formula & space group & system & theory & remark & result & lab value \\
\hline
In12ScY3 & P4/mmm, tetragonal & - & r2SCAN & - & mean atoms-in-molecules (AIM) charge on Y 1.46 e; mean atoms-in-molecules (AIM) charge on Sc 1.38 e; mean atoms-in-molecules (AIM) charge on In -0.48 e & - \\
Ti2MgON2 & P4/nmm, tetragonal & - & r2SCAN & - & bulk modulus K 238 GPa & - \\
Y2Ba2O5 & C2/m, monoclinic & - & r2SCAN & - & conduction-band Fröhlich electron–phonon coupling constant 2.55; electron polaron binding energy 157 meV; polaron-renormalized electron effective mass 1.2 m_e; Fröhlich electron-phonon coupling parameter for holes 4.20; binding energy E_pol of a hole polaron 265 meV; mean LO phonon frequency ω_LO 59 meV & - \\
Al9Pt4Y11 & Cmmm, orthorhombic & - & r2SCAN & - & ρλ along the worst axis 56.1 ×10⁻¹⁶ Ω m² & - \\
CuDy2BaO5 & Pnma, orthorhombic & - & r2SCAN+U & - & largest sphere-integrated spin magnetic moment (4f moments omitted) 0.65 μB; stabilization energy of the best altermagnetic state over the best competing magnetic state -2.2 meV per magnetic atom & - \\
BiGeTe3 & C2/m, monoclinic & - & r2SCAN + SOC & The undoped crystal's own electrons and holes change the coefficient by 10 μV/K or more up to 10²⁰ per cm³ at 300 K, up to 10²¹ at 600 K and up to 10²¹ at 900 K, and the second set's often at heavier doping and lower temperature too. Those values, of which some even have their sign reversed, hang on the overlap, and on giving electrons and holes the same relaxation time. r2SCAN can close a real gap. HSE06 gives these bands no gap & intrinsic carrier density at 600 K 1.3e+20 cm^-3; intrinsic carrier density at 900 K 2.4e+20 cm^-3 & - \\
CuPdLa2Ge2 & P-6m2, hexagonal & uniaxially strained by +2.4% along [1-100] & MS-PBEl & - & DOS near E_F (about ±0.2 eV) 0.594 states/eV per atom & - \\
C9H14GdN3O10 & P-1, triclinic & - & r2SCAN+rVV10 shifted to the HSE06 gap & - & refractive index extrapolated to infinite wavelength 1.63; electronic dielectric constant 2.66; refractive index at 589 nm 1.65; Δn(λ → ∞) 0.130; Δn(589 nm) 0.138; Abbe number V_d 53 & - \\
ScAuSi & P-6m2 & - & r2SCAN & - & ρλ along the worst axis 121 ×10⁻¹⁶ Ω m² & - \\
Ti3C2N & Immm, orthorhombic & - & r2SCAN & - & CIE 1976 lightness 67; a* (CIELAB colour) 0.00; CIE b* -6; CIELAB chroma C* 6 & - \\
TaSr3As3O & Pnma, orthorhombic & - & r2SCAN+rVV10 and r2SCAN & - & vibrational frequency with the highest IR intensity 673 1/cm; intensity of the strongest IR band 676 km/mol; total IR intensity 2492 km/mol; highest polar LO phonon frequency 694 1/cm & - \\
Sc2Te3 & P2_1/m, monoclinic & - & r2SCAN+rVV10 & - & formation energy per atom -1.43 eV atom⁻¹ & - \\
Ni3CuPd4Mn & Fmm2, orthorhombic & - & r2SCAN & - & DOS near E_F (about ±0.4 eV) 0.730 states/eV per atom; degree of spin polarisation around E_F -56.48 %; max. atomic spin moment m_s 3.928 μB; mixing enthalpy with respect to I4/mmm MnPd4Cu4 and I4/mmm MnPd4Ni4 14.34 meV per atom & - \\
BaO2 & Cmcm & -3.6% uniaxial strain along [010] & GAM & - & softest optical mode frequency at q = 0 (negative if unstable) 91.06 1/cm; ε_∞ (isotropic average) 3.038; n_∞ (orientational average) 1.743 & unstrained BaO2 (I4/mmm): refractive index 1.85 (at 589 nm, greatest principal value) \\
CdBeTe2 & I-42d & I on Te's site & HSE06 & - & E(+/-) - E_VBM 2.21 eV; E_CBM - E(+/-) 0.52 eV & - \\
VTi3N4 & Pm-3m, cubic & at T = 600 K & r2SCAN & - & third-order anharmonic force in classically sampled thermal configurations as a percent of the harmonic force 19; four-phonon share of heat-carrying phonon scattering in per cent 40; percent of lattice heat conduction due to interband phonon tunneling 2 & - \\
ZnCo2Hf2 & - & film, in (010) orientation,, around 10 Å in thickness, indices relative to the ordered structure's axes, outermost Co exchanged for Ni & PBEsol & - & DOS near E_F (about ±0.2 eV) 0.787 states/eV per atom & - \\
BaTaF7 & P21/m & - & r2SCAN & - & electric field gradient (EFG) V_zz at barium nuclei 3.22 ×10²¹ V/m²; asymmetry parameter of the electric field gradient at Ba 0.81; Ba quadrupolar coupling constant C_Q (absolute value) 18.4 MHz; max. NQR freq. (Ba) 10.2 MHz; electric field gradient (EFG) V_zz at tantalum nuclei -8.23 ×10²¹ V/m²; asymmetry parameter of the electric field gradient at Ta 0.26 & - \\
TaHf3Sc4N8 & R-3m, rhombohedral & substitutional O on the N site (next to 3 Hf and 3 Sc), 1 in every 16 substituted & MACE-MPA-0 (machine-learned potential) & - & substitution energy E_sub -1.68 eV & - \\
PbTl2Rb2Cl6 & C2/m, monoclinic & - & r2SCAN+rVV10 & - & conduction-band effective mass 0.66 m_e & - \\
Cu3Al(100) (Pmmn)/Tl2O(0001) (R-3m) junction & - & - & r2SCAN+rVV10 & this method failed a lab check: work of separation & work of separation 0.85 J/m² & - \\
Sc2Mg3AgAu2 & P-4m2 & - & r2SCAN & - & PDOS(E_F) of scandium 3d orbitals per eV per atom of Sc 1.17; PDOS(E_F) of silver 4d orbitals per eV per atom of Ag 0.061; PDOS(E_F) of gold 5d orbitals per eV per atom of Au 0.066 & - \\
Ag6SbAsS6 & R3, rhombohedral & free carriers (electrons) & HSE06 + SOC & - & Seebeck coefficient α for a doping density of 1e+18/cm³ at 600 K -584 uV/K; Seebeck coefficient α for a doping density of 1e+19/cm³ at 600 K -387 uV/K; Seebeck coefficient α for a doping density of 1e+20/cm³ at 600 K -202 uV/K; Seebeck coefficient α for a doping density of 1e+21/cm³ at 600 K -75 uV/K & - \\
ZnFe2Au & P4/mmm, tetragonal & - & PET-OMat-S (machine-learned potential) & - & C44 77.48 GPa; Poisson's ratio (Hill) 0.334; longitudinal sound velocity v_l (polycrystalline) 4.222 km/s; transverse elastic wave velocity in the polycrystal 2.110 km/s; elastic Debye temperature θ_D 293.1 K & - \\
Pr2Sn2O7 & Fd-3m & at 300 K & r2SCAN & - & median mean free path Λ of thermal energy carriers 100 nm; median group velocity of heat-carrying phonons 3.4 km/s; median τ of heat-carrying phonons 29 ps & - \\
Y8GeAs3Te4 & R-3m, rhombohedral & - & r2SCAN+rVV10 & - & mean atoms-in-molecules (AIM) charge on Y 1.74 e; mean atoms-in-molecules (AIM) charge on Ge -2.18 e; mean atoms-in-molecules (AIM) charge on As -1.98 e; mean atoms-in-molecules (AIM) charge on Te -1.44 e & - \\
TiRb2IBr5 & I4mm, tetragonal & - & r2SCAN+rVV10 & - & K/μ 1.95; longitudinal speed of sound 2.57 km/s; transverse speed of sound 1.42 km/s; v_m 1.58 km/s; Debye temperature 147 K; minimum lattice thermal conductivity κ_min 0.29 W/(m K) & - \\
C30H28N2O4S4 & P-1, triclinic & - & r2SCAN+rVV10 shifted to the HSE06 gap & - & n(589 nm) at 54° from the b axis 1.59; refractive index for 589 nm light polarised at an angle of 37° to the a-axis 3.44; n(589 nm) at 41° from the b axis 2.14 & - \\
La2MgIn9 & P4/mmm & - & r2SCAN & - & density of states at the Fermi energy 0.48 per eV per atom & - \\
Y2AgP2O & C2/m & - & HSE06 + SOC & - & thermopower of the undoped material at room temperature assuming DOS-proportional scattering -140 uV/K; thermopower of the undoped material at 600 K assuming DOS-proportional scattering -108 uV/K; thermopower of the undoped material at 900 K assuming DOS-proportional scattering -95 uV/K & - \\
IrCo7 & P-6m2, hexagonal & - & PBEsol+DMFT & - & largest persistent d-electron local moment in the paramagnet 0.921 μB; largest instantaneous d-shell magnetic moment 1.669 μB; mass enhancement factor 2.078 & - \\
CuPd8Y3 & R3m, rhombohedral & - & r2SCAN & - & plasma frequency ω_p 3.24 eV; rms band velocity at the Fermi level 3.77 ×10⁵ m/s; bulk resistivity × electron mean free path 18.7 ×10⁻¹⁶ Ω m²; ħω_p,min 3.02 eV; ω_p,max 3.35 eV; resistivity–mean free path product along the best axis 17.9 ×10⁻¹⁶ Ω m² & - \\